r2SCAN+rVV10 and r2SCAN predicts that CuGaSnSe$_4$ (I$\bar{4}$, no. 82) has a mean longitudinal optical phonon energy of 26 meV.